DFT results

Compound & Space group & Functional & Result & measured \\
\hline
orthorhombic Na$_{2}$Mo$_{2}$O$_{7}$ & Cmce, No. 64 & DFT-r2SCAN & shear modulus 26.7 GPa; Young's modulus 68.1 GPa; Poisson ratio 0.28; density 3.71 g/cm³; hydrostatic bulk modulus 46.5 GPa; universal anisotropy index 1.0 & density 3.53 g/cm³ (orthorhombic) \\
tetragonal LaIrGe$_{3}$ & I4mm, No. 107 & DFT-r2SCAN & shear modulus 55.1 GPa; Young's modulus 142 GPa; Poisson ratio 0.29; density 9.12 g/cm³; hydrostatic bulk modulus 112 GPa; universal anisotropy index 0.10 & - \\
hexagonal Tl$_{3}$OBr & P6$_{3}$/mmc, No. 194 & r2SCAN+rVV10 & shear modulus 12.7 GPa; Young's modulus 33.4 GPa; Poisson ratio 0.31; density 8.88 g/cm³; hydrostatic bulk modulus 29.2 GPa; universal anisotropy index 0.75 & - \\
orthorhombic Sc$_{3}$HfCo$_{4}$ & Pmmm, No. 47 & DFT-r2SCAN & shear modulus 72.3 GPa; Young's modulus 179 GPa; Poisson ratio 0.24; density 7.33 g/cm³; hydrostatic bulk modulus 115 GPa; universal anisotropy index 0.03 & - \\
monoclinic Ba$_{2}$ZnGa & P2$_{1}$/m, No. 11 & DFT-r2SCAN & shear modulus 13 GPa; Young's modulus 33 GPa & - \\
tetragonal Pt$_{2}$CoAl & I4/mmm, No. 139 & DFT-r2SCAN & shear modulus 96.4 GPa; Young's modulus 252 GPa; Poisson ratio 0.31; density 14.3 g/cm³; hydrostatic bulk modulus 216 GPa; universal anisotropy index 0.42 & - \\
orthorhombic Ca$_{2}$MgBi$_{2}$ & Cmc2$_{1}$, No. 36 & DFT-r2SCAN & shear modulus 20 GPa; Young's modulus 50 GPa & - \\
triclinic NiCuAu$_{6}$In & P1, No. 1 & DFT-r2SCAN & shear modulus 21 GPa; Young's modulus 61 GPa & - \\
triclinic Ag$_{5}$Cl$_{7}$ & P-1, No. 2 & r2SCAN+rVV10 & shear modulus 11 GPa; Young's modulus 29 GPa & - \\
AgCuFeF6 & C2/c & r2SCAN+U & shear modulus 15.6 GPa; Young's modulus 42.2 GPa; Poisson ratio 0.35; density 4.57 g/cm³; hydrostatic bulk modulus 41.8 GPa; universal anisotropy index 1.2 & - \\
Li2H4TeO6 & C2/m & r2SCAN+D4 & shear modulus 37 GPa; Young's modulus 90 GPa & - \\
Na$_{2}$MgSi$_{5}$O$_{12}$ clinopyroxene & - & DFT-r2SCAN & shear modulus 81.3 GPa; Young's modulus 202 GPa; Poisson ratio 0.24; density 3.29 g/cm³; hydrostatic bulk modulus 128 GPa; universal anisotropy index 0.27 & - \\
monoclinic ThInSnSb & P2$_{1}$/m, No. 11 & DFT-r2SCAN & shear modulus 35 GPa; Young's modulus 90 GPa & - \\
tetragonal Ta$_{4}$Nb$_{5}$Pd & P4/mmm, No. 123 & DFT-r2SCAN & shear modulus 46.6 GPa; Young's modulus 129 GPa; Poisson ratio 0.39; density 12.1 g/cm³; hydrostatic bulk modulus 190 GPa; universal anisotropy index 0.09 & - \\
tetragonal BaSnP & P4/nmm, No. 129 & r2SCAN+rVV10 & shear modulus 16.2 GPa; Young's modulus 42.9 GPa; Poisson ratio 0.32; density 4.94 g/cm³; hydrostatic bulk modulus 40.0 GPa; universal anisotropy index 6.2 & - \\
triclinic AgH$_{3}$C$_{5}$O$_{3}$S & P-1, No. 2 & DFT-r2SCAN & shear modulus 8.8 GPa; Young's modulus 23.2 GPa; Poisson ratio 0.31; density 2.90 g/cm³; hydrostatic bulk modulus 15.2 GPa; universal anisotropy index 3.9 & - \\
rhombohedral Pu$_{2}$Cu$_{7}$ & R-3m, No. 166 & DFT-r2SCAN & shear modulus 36 GPa; Young's modulus 96 GPa & - \\
hexagonal Co$_{2}$Rh & P6$_{3}$/mmc, No. 194 & DFT-r2SCAN & shear modulus 87 GPa; Young's modulus 233 GPa & - \\
tetragonal Ta$_{4}$CuSi & I422, No. 97 & DFT-r2SCAN & shear modulus 141 GPa; Young's modulus 350 GPa; Poisson ratio 0.24; density 14.2 g/cm³; hydrostatic bulk modulus 224 GPa; universal anisotropy index 0.12 & - \\
orthorhombic ZrTaOs & Imma, No. 74 & DFT-r2SCAN & shear modulus 85 GPa; Young's modulus 225 GPa & - \\
tetragonal ZnBeS$_{2}$ & P-4m2, No. 115 & DFT-r2SCAN & shear modulus 49 GPa; Young's modulus 123 GPa & - \\
tetragonal Hf$_{4}$MnCu & P4/mmm, No. 123 & DFT-r2SCAN & shear modulus 58.1 GPa; Young's modulus 148 GPa; Poisson ratio 0.27; density 12 g/cm³; hydrostatic bulk modulus 108 GPa; universal anisotropy index 0.51 & - \\
Chevrel-phase SmMo$_{6}$S$_{8}$ & - & DFT-r2SCAN & shear modulus 49 GPa; Young's modulus 124 GPa & - \\
orthorhombic LaPTe & Pnma, No. 62 & r2SCAN+rVV10 & shear modulus 32.4 GPa; Young's modulus 81.1 GPa; Poisson ratio 0.25; density 5.87 g/cm³; hydrostatic bulk modulus 54.3 GPa; universal anisotropy index 0.58 & - \\